Computed values

orthorhombic SnPt7Ni (#44) | GGA-PBEsol | total spin moment 0.48 μB per formula unit
cubic Cr23C6 (#225) | optB88-vdW | total spin moment 0.00 μB per formula unit
tetragonal Fe5YB2 (#123) | r²SCAN (remark: the magnetic order is undecided) | total spin moment 2.60 μB per formula unit
monoclinic Bi3AsTe6 (#8) | r2SCAN+D4 | total spin moment 0.00 μB per formula unit
B2 NiMn (Pm-3m) | revPBE | total spin moment 4.34 μB per formula unit
Heusler Co2MnSb | HSE | total spin moment 6.06 μB per formula unit
hexagonal NiMn3Zr2 (#194) | r²SCAN | total spin moment 7.82 μB per formula unit
orthorhombic Hf2CoO5 (#63) | PBE+U (remark: other calculations of this phase find no net moment) | total spin moment 3.00 μB per formula unit
CoPt7 (Fm-3m) | GGA-PBEsol | total spin moment 3.75 μB per formula unit
tetragonal NiK2Cl5 (#107) | optPBE-vdW | total spin moment 1.00 μB per formula unit
cubic AlLuF6 (#225) | r²SCAN | total spin moment 0.00 μB per formula unit
LiNiCl3 (R3c) | r²SCAN | total spin moment 0.00 μB per formula unit
tetragonal Ni9Mn3Ge4 (#123) | GGA-PBE (remark: another spin order may be lower) | total spin moment 12.14 μB per formula unit
RbCrSe2O8 (P-3) | r²SCAN (remark: other calculations of this phase find no net moment) | total spin moment 3.0 μB per formula unit
monoclinic Zn9Pd9Si2 (#10) | r²SCAN | total spin moment 0.00 μB per formula unit
cubic Ag3Cr (#221) | r²SCAN (remark: another spin order may be lower) | total spin moment 4.64 μB per formula unit